First-principles data

crystal & symmetry & method & hole density of states mass [m_e] & effective density of valence states at 300 K [per cm³] & distance to the next valence band [eV] \\
\hline
LaPb6O7Br & Cmcm, orthorhombic & r2SCAN+rVV10 & 2.7 & 1.1e+20 & 0.19 \\